Recoil-free γ-ray resonance absorption by antimony-121 in RbTl2SbO4 (Cm, no. 8) was studied in r2SCAN meta-GGA, where its isomer shift against InSb (Sb) equals 5.97 mm/s, its quadrupole coupling (Sb) equals 2.23 mm/s, its field gradient Vzz (Sb) equals -5.09 ×10²¹ V/m² and its field gradient's asymmetry (Sb) equals 0.43.
Ga4As3Sb (P-4m2) was studied in DFT (PBEsol), where its shear modulus (Hill average) equals 36.87 GPa, its Young's modulus (Hill average) equals 92.76 GPa, its elastic constant C11 equals 119.0 GPa, its elastic constant C12 equals 27.43 GPa, its elastic constant C13 equals 46.33 GPa and its elastic constant C33 equals 97.01 GPa.
Within r²SCAN + SOC, electron transport in NaPdPS4 (I4/mcm, no. 140) is found to have a highest power factor over relaxation time (300 K) of 15 ×10¹⁰ W/(m K² s), a highest power factor over relaxation time (600 K) of 36 ×10¹⁰ W/(m K² s) and a highest power factor over relaxation time (900 K) of 52 ×10¹⁰ W/(m K² s).
Li2Cu2PuSe4 (C2/m, no. 12) was studied in r2SCAN meta-GGA, where its nearest neighbours (Cu–Se) equals 2.43 Å, its nearest neighbours (Li–Se) equals 2.68 Å and its nearest neighbours (Pu–Se) equals 2.83 Å.
Within r2SCAN meta-GGA, NbZn7 (Fm-3m, no. 225) is found to have a volume of 14.9 Å³ per atom.
MgPdNiIn (F-43m, no. 216) was studied in r2SCAN meta-GGA, where its elastic constant C44 equals 72.65 GPa and its Poisson's ratio (Hill average) equals 0.372.
Within r2SCAN meta-GGA, Zn2GaAl8 (C2/m) is found to have a states at the Fermi level per eV per atom of its element (Zn 3d) of 0.017, a states at the Fermi level per eV per atom of its element (Ga 4s) of 0.11, a states at the Fermi level per eV per atom of its element (Ga 4p) of 0.26 and a states at the Fermi level per eV per atom of its element (Al 3p) of 0.26.
Within r²SCAN + SOC, valence-band holes in Li3Ag2Ge3 (Pn-3m, no. 224) (remark: The undoped crystal's own electrons and holes change the coefficient by 10 μV/K or more up to 10²¹ per cm³ at 300 K, up to 10²¹ at 600 K and up to 10²¹ at 900 K, and the second set's often at heavier doping and lower temperature too. Those values, of which some even have their sign reversed, hang on the overlap, and on giving electrons and holes the same relaxation time. r2SCAN can close a real gap. HSE06 gives these bands no gap) is found to have a highest power factor over relaxation time (300 K) of 4.7 ×10¹⁰ W/(m K² s), a highest power factor over relaxation time (600 K) of 2.4 ×10¹⁰ W/(m K² s) and a highest power factor over relaxation time (900 K) of 0.094 ×10¹⁰ W/(m K² s).
CaNi4Ag (F-43m, no. 216) was studied in r2SCAN meta-GGA, where its plasma frequency equals 3.53 eV, its rms Fermi velocity equals 3.11 ×10⁵ m/s, its resistivity times mean free path equals 13.5 ×10⁻¹⁶ Ω m² and its spin polarisation of current equals -1 %.
cesium praseodymium sulfate (Pnna, no. 52) was studied in r2SCAN meta-GGA, where its bulk over shear modulus equals 1.81, its longitudinal sound speed equals 3.60 km/s, its transverse sound speed equals 2.03 km/s, its mean sound speed equals 2.26 km/s, its Debye temperature equals 269 K and its minimum lattice thermal conductivity equals 0.68 W/(m K).
Within r2SCAN meta-GGA, Ca3Au4Zn4 (Immm, no. 71) is found to have a unscreened plasma energy of free electrons of 4.93 eV, a least unscreened plasma energy over polarisations of 4.54 eV, a lowest plasmon of 8.18 eV, a plasmonic quality −ε1/ε2 at 633 nm of 1.4, a sunlight absorbed by an opaque piece of 26 % and a daylight through a 10 nm film of 40 %.
Within r²SCAN with HSE06 band edges, the v_O defect in double perovskite Ba2ScSbO6 (growth conditions giving the lowest defect formation energy) (remark: further charges may be stable) is found to have a formation energy with Fermi level at valence band top (charge +2) of -3.49 eV, a formation energy with Fermi level at valence band top (charge +1) of -1.16 eV and a formation energy with Fermi level at valence band top (charge 0) of 1.29 eV.
V6C5 (P3112) was studied in r2SCAN meta-GGA, where its strain at the best match to AlN(0001) that keeps its symmetry equals 5.9 %, its smallest cell that fits AlN(0001) within 2% equals 159 Å², its strain at the best simple match to AlN(0001) that keeps its symmetry equals 5.9 % and its strain at the best simple match to AlN(0001) equals 5.9 %.
Within r²SCAN+rVV10, LaNiAs2 (I-4m2, no. 119) is found to have a net magnetic moment of 0.00 μB per atom.
Within r2SCAN meta-GGA, Nb3RuCN2 (Imm2, no. 44) is found to have a formation energy of -0.67 eV per atom.
MnTi(SO4)3 (R3c, no. 161) was studied in r²SCAN+U, where its largest spin moment within a sphere equals 4.27 μB, its mean spin splitting in the top 1 eV of filled states equals 0.000 eV, its mean spin splitting in the bottom 1 eV of empty states equals 0.001 eV and its best other order less best altermagnet equals 0.6 meV per magnetic atom.